First-principles data

At the DFT (PBEsol) level, Y2Sc2HfN5 (space group R-3m, #166) shows a net magnetic moment of 0.00 μB per formula unit.

According to r2SCAN meta-GGA, NaLiTa2O6 (space group I4/mmm, #139) has a total spin moment per formula unit of 0.00 μB.

According to HSE06 hybrid DFT, Cu2ZnSiTe2Se2 (space group C2, #5) has a magnetic moment per formula unit of 0.00 μB.

At the r2SCAN meta-GGA level, LiVPO4 (space group P4122, #91) shows a net moment of 0.00 μB per formula unit.

According to r2SCANh, Mn2TlAsTe (space group I4mm, #107) has a magnetic moment of 0.00 μB per formula unit.

According to r2SCAN+rVV10, SrMgOsO6 (space group P-31c, #163) has a net moment of 0.00 μB per formula unit.

According to r2SCAN meta-GGA, MoRuP (space group Pnma) has a net magnetic moment of 0.00 μB/formula unit.

According to PBE+U, ZnVF5 (space group C2/c, #15) (remark: other calculations of this phase find no net moment) has a total spin moment of 2.00 μB per formula unit.